DFT results

DFT-r2SCAN run on Sc3Pd7Si4 [C2/m] finished: 3d-projected electron count per Sc site in the occupied bands = 1.8, occupied Sc 3d band center relative to the Fermi level = -2.31 eV, 4d-projected electron count per Pd site in the occupied bands = 9.3, occupied Pd 4d band center relative to the Fermi level = -3.92 eV, 3p-projected electron count per Si site in the occupied bands = 3.0, occupied Si 3p band center relative to the Fermi level = -3.74 eV